Q: What does DFT-PBEsol give for MgSc2Zn (space group Fm-3m)?
A: The unit cell volume is 319.6 Å³ and the number of atoms in the cell is 16.

Task: estimate the DFT-HSE06 result for NbMoC2 (space group P-62m).
Answer: unit cell volume (12 atoms) 128.7 Å³